Co4AgPd (P4/mmm) by SCAN (remark: another spin order may be lower) → total spin moment 7.69 μB per formula unit
Co2PtNi6 (C2/m) by GGA-PBEsol → magnetic moment per formula unit 7.62 μB
MnRhSe4 (P2/m) by r²SCAN+rVV10 → net moment 0.00 μB/formula unit
CuNi3Se6 (R3) by r²SCAN → magnetic moment per formula unit 0.00 μB
Ta5Ge3B (P6_3/mcm) by r²SCAN+rVV10 → total spin moment 0.00 μB per formula unit
Fe3Co2Pt4Ni3 (P2/m) by GGA-PBEsol (remark: another spin order may be lower) → magnetic moment 15.73 μB per formula unit
KNa5O3 (P3m1) by HSE06 → total magnetic moment 0.00 μB per formula unit
Ba2PbZrO6 (R-3) by r²SCAN → total magnetic moment 0.00 μB/formula unit
OsCrSb3As (Pm) by GGA-PBEsol (remark: another spin order may be lower) → magnetic moment per formula unit 2.00 μB
NiPdO2 (Pmmm) by HSE06 → magnetic moment per formula unit 0.00 μB
NaOsO3 (Pnma) by GGA-PBE → total spin moment 0.00 μB/formula unit
ScZrTc4 (P-3m1) by r²SCAN → total magnetic moment per formula unit 0.00 μB
BaSr2Ti2O7 (I4/mmm) by HSE06 → magnetic moment per formula unit 0.00 μB
gadolinium orthoaluminate perovskite (Pnma) by r²SCAN → total spin moment 0.00 μB/formula unit
RhBi3 (Im-3) by r²SCAN → total spin moment 0.00 μB/formula unit
BiZnO2F (P4mm) by r²SCAN+D4 → total spin moment 0.00 μB/formula unit